[DFT-r2SCAN] intermetallic La₂Ag₃Ga₄Al (space group P-4m2): absorption of a small sphere in water (400 to 700 nm) = 18 μm²/μm³, absorption of a small sphere in water (700 to 1350 nm) = 6.2 μm²/μm³
[r²SCAN+rVV10 shifted to the HSE06 gap] cesium sodium aluminum arsenide (Cs₂NaAlAs₂) (space group Ibam): refractive index at 589 nm (along a) = 2.86, refractive index at 589 nm (along b) = 2.80, refractive index at 589 nm (along c) = 3.04